* Li6Bi2O7 [P21/c]: r2SCAN total magnetic moment 0.00 μB/formula unit
* hexagonal Cu$_5$Co$_3$ [P-6m2, no. 187]: PBEsol (remark: another spin order may be lower) magnetic moment per formula unit 4.82 μB
* monoclinic K$_3$SrAc$_2$O$_6$ [C2/m, no. 12]: r2SCAN magnetic moment per formula unit 1.00 μB
* triclinic BaRhF$_7$ [P-1, no. 2]: r2SCAN (remark: the magnetic order is undecided) magnetic moment per formula unit 0.00 μB
* orthorhombic GdRuAl [Cmcm, no. 63]: r2SCAN magnetic moment 6.8 μB/formula unit
* tetragonal PuZr$_2$Si$_2$Sb$_2$ [I4/mmm, no. 139]: PBE magnetic moment 5.78 μB/formula unit
* rhombohedral FeCl$_2$ [R-3m, no. 166]: LDA (VWN) (remark: other calculations of this phase find no net moment) total spin moment 4.00 μB/formula unit
* LiMnP3O9 [P-6c2]: r2SCAN+U net magnetic moment 0.00 μB per formula unit
* trigonal Li$_2$Bi$_4$Se$_7$ [P-3m1, no. 164]: r2SCAN+rVV10 net moment 0.00 μB/formula unit
* TaCrSi [Pnma]: r2SCAN net moment per formula unit 0.00 μB
* CrO [P42/mmc]: PBEsol total magnetic moment per formula unit 0.00 μB
* orthorhombic NaPd$_2$GaO$_6$ [Cmcm, no. 63]: r2SCAN net moment 0.00 μB/formula unit
* tetragonal ErPaO$_4$ [P4/mmm, no. 123]: r2SCAN (remark: 4f moments left out) net moment 0.00 μB/formula unit
* CoV2O6·4H2O [C2/c]: r2SCAN+U total spin moment 3.00 μB/formula unit
* tetragonal NaLi$_2$Sc$_5$Co$_4$ [P4/mmm, no. 123]: r2SCAN (remark: the magnetic order is undecided) magnetic moment 1.30 μB/formula unit
* orthorhombic HfV$_2$Co [Pmn2$_1$, no. 31]: r2SCAN (remark: the magnetic order is undecided) net moment 0.45 μB/formula unit
* trigonal Tl$_2$LiTiCl$_6$ [P-3m1, no. 164]: HSE06 (remark: another spin order may be lower) total moment μ$_{tot}$ 1.0 μB per formula unit
* monoclinic RbK2GdCr2O8 [C2]: r2SCAN+U total magnetic moment 9.00 μB per formula unit
* orthorhombic Ta$_2$NbTiS$_8$ [Pmm2, no. 25]: TM (remark: another spin order may be lower) total magnetic moment per formula unit 0.82 μB
* La2ZrCo10Ni6 [R3m]: PBE (remark: another spin order may be lower) net magnetic moment 14.42 μB per formula unit
* tetragonal Tl$_3$PbF$_5$ [I4, no. 79]: r2SCAN+rVV10 magnetic moment per formula unit 0.00 μB
* cubic CsMn(CN)$_3$ [Fm-3m, no. 225]: r2SCAN magnetic moment 1.00 μB per formula unit
* hexagonal CsKMg$_2$F$_6$ [P6$_3$/mmc, no. 194]: r2SCAN net magnetisation per formula unit 0.00 μB
* triclinic Sr$_4$Cu$_5$O$_{10}$ [P-1, no. 2]: r2SCAN+rVV10 net moment 0.00 μB/formula unit